vanadium nitride contact on indium phosphide (100) / r²SCAN with HSE06 band edges (remark: this method failed a lab check: a barrier's change between two contacts on one III–V crystal; this method failed a lab check: a barrier's change between two nitrides or other such compounds on Si or Ge) / electron Schottky barrier 0.157 eV / hole Schottky barrier 1.18 eV
monolayer α-In2Se3 (octahedral indium down) in contact with aluminum(110) / r²SCAN+rVV10 with HSE06 band edges (remark: the sheet didn't stay whole; this method failed a lab check: a barrier's change between two contacts, against spectra) / electron Schottky barrier -0.317 eV / hole Schottky barrier 1.86 eV
monolayer phosphorene in contact with titanium ditelluride / r²SCAN+rVV10 with HSE06 band edges (remark: this method failed a lab check: a barrier's change between two contacts, against spectra) / electron Schottky barrier 1.08 eV / hole Schottky barrier 0.433 eV
V3Ge(100) [Pm-3n]/Ca4Bi2O(001) [I4/mmm] stack / r²SCAN+rVV10 with HSE06 band edges (remark: this method failed a lab check: a barrier's change between two metals on one substrate) / electron Schottky barrier 0.709 eV / hole Schottky barrier 0.214 eV
titanium nitride (100) [Fm-3m]/rubidium trisulfide (010) [Cmc2_1] stack / r²SCAN+rVV10 with HSE06 band edges (remark: this method failed a lab check: a barrier's change between two metals on one substrate) / electron Schottky barrier 0.335 eV / hole Schottky barrier 2.06 eV
film of nickel(111) on orthorhombic perovskite-type lanthanum gallate (120) / r²SCAN+rVV10 with HSE06 band edges (remark: the interface didn't stay intact) / electron Schottky barrier 2.51 eV
film of palladium(111) on titanium dioxide (001) (brookite type) / r²SCAN+rVV10 with HSE06 band edges / electron Schottky barrier 1.17 eV [experiment: Pd on TiO2: Schottky barrier for electrons = 0.67 eV (initial value in air, before hydrogen exposure)]
silver(100) [Fm-3m]/NaErS2(10-14) [R-3m] stack, fit 2 / r²SCAN+rVV10 with HSE06 band edges (remark: this method failed a lab check: a barrier's change between two metals on one substrate; 4f levels left out) / electron Schottky barrier 0.795 eV / hole Schottky barrier 2.34 eV
monolayer MoSe2 on Pd(111) / r²SCAN+rVV10 with HSE06 band edges (remark: this method failed a lab check: a barrier's change between two contacts, against spectra) / electron Schottky barrier 1.03 eV / hole Schottky barrier 0.775 eV
Zr3Cu4Si2 contact on β-Ga2O3(001) / r²SCAN with HSE06 band edges (remark: this method failed its lab check) / electron Schottky barrier -0.02 eV / hole Schottky barrier 4.21 eV
Pd on Cd2SeTe(001) / r²SCAN with HSE06 band edges (remark: this method failed a lab check: a barrier's change between two contacts on one III–V crystal; this method failed a lab check: a barrier's change between two nitrides or other such compounds on Si or Ge) / electron Schottky barrier 0.188 eV / hole Schottky barrier 0.908 eV
Na on AlSb(110) / r²SCAN with HSE06 band edges (remark: this method failed a lab check: a barrier's change between two contacts on one III–V crystal; this method failed a lab check: a barrier's change between two nitrides or other such compounds on Si or Ge) / electron Schottky barrier 0.66 eV / hole Schottky barrier 0.91 eV
AuCu3 contact on zinc oxide (000-1) / r²SCAN with HSE06 band edges (remark: this method failed its lab check) / electron Schottky barrier 0.45 eV / hole Schottky barrier 2.05 eV
CaGe contact on SiGe(100) / r²SCAN with HSE06 band edges / electron Schottky barrier 0.71 eV / hole Schottky barrier 0.33 eV
Hf5Ge3 contact on zinc oxide (0001) / r²SCAN with HSE06 band edges (remark: this method failed its lab check) / electron Schottky barrier -0.81 eV / hole Schottky barrier 3.31 eV
TaSn2 on ZnSe(001) / r²SCAN with HSE06 band edges (remark: this method failed its lab check) / electron Schottky barrier 1.15 eV / hole Schottky barrier 1.14 eV
hafnium monosilicide contact on silicon(110), with interfacial Er / r²SCAN with HSE06 band edges (remark: this method failed its lab check; 4f levels left out) / electron Schottky barrier 0.28 eV / hole Schottky barrier 0.84 eV
Fd-3m ZrW2(110) on Fm-3m GeTe(110) / r²SCAN+rVV10 with HSE06 band edges (remark: this method failed a lab check: a barrier's change between two metals on one substrate) / electron Schottky barrier 0.220 eV / hole Schottky barrier 0.0611 eV
aluminum(110) [Fm-3m]/RbTbS2(10-14) [R-3m] stack, fit 2 / r²SCAN+rVV10 with HSE06 band edges (remark: this method failed a lab check: a barrier's change between two metals on one substrate; 4f levels left out) / electron Schottky barrier 0.687 eV / hole Schottky barrier 2.44 eV
NbGa3 contact on 3C-SiC(100) / r²SCAN with HSE06 band edges (remark: this method failed its lab check) / electron Schottky barrier 0.43 eV / hole Schottky barrier 1.79 eV
Pt2Ga3 contact on silicon(100) / r²SCAN with HSE06 band edges (remark: this method failed its lab check) / electron Schottky barrier 0.69 eV / hole Schottky barrier 0.43 eV
Pt3Si(110) [C2/m]/molybdenum ditelluride (0001) [P6_3/mmc] stack / r²SCAN+rVV10 with HSE06 band edges (remark: this method failed a lab check: a barrier's change between two metals on one substrate) / electron Schottky barrier 0.47 eV / hole Schottky barrier 0.74 eV
TaMoN(001) [P4/nmm]/calcium scandate (001) [Pnma] stack / r²SCAN+rVV10 with HSE06 band edges (remark: this method failed a lab check: a barrier's change between two metals on one substrate) / electron Schottky barrier 0.935 eV / hole Schottky barrier 4.26 eV
monolayer tin disulfide in contact with titanium(0001) / r²SCAN+rVV10 with HSE06 band edges (remark: the sheet didn't stay whole; this method failed a lab check: a barrier's change between two contacts, against spectra) / electron Schottky barrier 1.103 eV / hole Schottky barrier 1.361 eV